Compound & Space group & Functional & r²SCAN mean hole effective mass m$_{h}$* [m0] & Conduction-band density of states effective mass [m0] & Effective electron mass m$_{n}$* in the direction of lowest mass [m0] & Effective electron mass m$_{n}$* in the direction of largest mass [m0] & Energy of the next band above the CBM at the same k-point, relative to the CBM [eV] & DOS effective mass m$_{d}$* for holes [m0] & experiment \\
\hline
wurtzite ZnO & P6$_{3}$mc & a calculation of effective masses (r²SCAN on HSE06's structure, without spin-orbit coupling) & 1.89 & 0.20 & 0.20 & 0.20 & 4.61 & 2.98 & hole mass 0.59 m_e (overall value), electron mass 0.28 m_e (density-of-states) \\
rock-salt CdS & Fm-3m & a calculation of effective masses (r²SCAN on HSE06's structure, without spin-orbit coupling) & 0.52 & 0.51 & 0.24 & 0.24 & 5.00 & 10.35 & CdS (P63mc): hole mass 0.8 m_e (density-of-states); CdS (phase not stated): electron mass 0.2 m_e (isotropic) \\
orthorhombic CsAgCl$_{2}$ & - & a calculation of effective masses (r²SCAN on HSE06+D3's structure, without spin-orbit coupling) & 1.43 & 0.42 & 0.40 & 0.44 & 1.17 & 5.64 & - \\